Computed values

K3CrPu3S8 in R-3m; r2SCAN+rVV10; spin polarization P of the electric current: 100 %
Ag3Au2Sn in R32; r2SCAN meta-GGA; shear modulus μ: 19 GPa; tensile modulus: 55 GPa
RuPd3Al4 in P4/mmm; r2SCAN meta-GGA; L*: 77; CIELAB a*: -4; b*: 19; chroma in the CIE L*a*b* colour space: 19
chalcopyrite copper aluminium diselenide in I-42d; r2SCAN meta-GGA; effective mass of electrons: 0.15 m_e
Mn5FeCo4 in P4/mmm; r2SCAN meta-GGA; volume-normalized absorption cross section of a small nanosphere in water (400–700 nm): 11 μm²/μm³; volume-normalized absorption cross section of a small nanosphere in water (700–1350 nm): 5.9 μm²/μm³
LiMgVO4 in Cmcm; r2SCAN meta-GGA; electron Fröhlich coupling constant: 5.39; conduction-band polaron binding energy: 440 meV; hole Fröhlich parameter αh: 3.43; Eb (hole polaron): 272 meV; hole-polaron mass m_pol: 4.8 m_e; mean LO phonon frequency ωLO: 75 meV
YCoB5O10 in P21/c; r2SCAN+U; average Bader volume per Y atom: 12.2 Å³; average Bader volume per Co atom: 9.8 Å³; average Bader volume per B atom: 1.3 Å³; average Bader volume per O atom: 12.3 Å³
Mg8In2Ga3 in Cmmm; r2SCAN meta-GGA; interband ε2 at 0.5 eV: 79; interband ε2 at 0.75 eV: 33; interband ε2 at 1 eV: 23; interband ε2 at 1.25 eV: 29; interband ε2 at 1.5 eV: 35; interband ε2 at 2 eV: 28